Simulation summary

r²SCAN+rVV10 with HSE06 band edges predicts that a trigonal La2O3 (01-11)/hexagonal MgTe (10-10) heterostructure has a valence band lineup (film measured from the substrate) of -1.39 eV and a conduction band lineup (film measured from the substrate) of 0.770 eV.

DFT-r2SCAN gives AlPO4 (space group I-4) an elastic tensor component C11 of 69.1 GPa, an elastic tensor component C12 of -28.6 GPa, an elastic tensor component C13 of 14.6 GPa, an elastic tensor component C33 of 66.8 GPa, an elastic tensor component C44 of 18.3 GPa and an elastic tensor component C66 of 23.5 GPa.